{"compound": "C12H10Cl2HgN4", "space_group": "P-1", "method": "r2SCAN+rVV10", "C45 [GPa]": -1.3, "C46 [GPa]": 2.4, "C56 [GPa]": -0.2}
{"compound": "Sr2GaSn6", "space_group": "Amm2", "method": "DFT-r2SCAN", "unscreened Drude plasma frequency ħω_p [eV]": 4.18, "smallest principal value of unscreened ħω_p [eV]": 2.24, "energy of the lowest plasmon mode [eV]": 12.39, "−ε1/ε2 at 633 nm": 0.21, "solar absorptivity of the opaque material [%]": 33, "fraction of daylight transmitted by a 10-nm-thick film [%]": 23}
{"compound": "w-AlN", "system": "platinum substitutional on aluminum", "method": "DD-RSH-CAM", "charge-state transition level (0/-1) referenced to the VBM [eV]": 3.42, "charge-state transition level (0/-1) under the CBM [eV]": 3.05, "charge-state transition level (-1/-2) referenced to the VBM [eV]": 4.31, "charge-state transition level (-1/-2) under the CBM [eV]": 2.16, "charge-state transition level (-2/-3) referenced to the VBM [eV]": 5.07, "charge-state transition level (-2/-3) under the CBM [eV]": 1.40}
{"compound": "PbPdCl4", "space_group": "I-4m2", "method": "r2SCAN+rVV10", "conduction-band effective mass [m₀]": 0.99}
{"compound": "Ag2Ir5", "space_group": "I4/mmm", "method": "vdW-DF2", "remark": "doubtful: it includes the strain energy of another functional's geometry", "ΔEf [eV per atom]": 0.26}
{"compound": "Ra4AsP3H4", "space_group": "R3m", "method": "DFT-r2SCAN", "minimum optical phonon frequency ω_min at the Γ point (imaginary modes negative) [cm⁻¹]": 42.79}
{"compound": "HgHfSe2", "space_group": "R3m", "method": "r2SCAN+rVV10", "E_hull [meV/atom]": 52, "cohesive energy [eV per atom]": 4.32, "theoretical density [g/cm³]": 8.22, "DFT+SOC formation energy [eV per atom]": -1.086}
{"compound": "K3(CO3)F", "space_group": "R-3c", "method": "DFT-r2SCAN", "electron Fröhlich parameter αe": 4.33, "e⁻ polaron binding energy [meV]": 183, "electron effective mass including polaronic renormalisation [m₀]": 1.7, "valence-band Fröhlich constant": 13.8, "average energy of the polar longitudinal-optic modes [meV]": 40}